formula & symmetry & theory & E_form [eV per atom] \\
\hline
Ni2 Pd5 & P-3 & r²SCAN & -0.01 \\